Calculations on RuIrGeTi [P4mm] with MACE-MPA-0 (machine-learned potential) (remark: without LO-TO splitting) yield a highest Γ-point phonon frequency of 260 cm⁻¹. With PET-OMAD-S (machine-learned potential), we obtain for In4P3Bi [P-43m] (remark: without LO-TO splitting) a highest Γ-point phonon frequency of 289 cm⁻¹.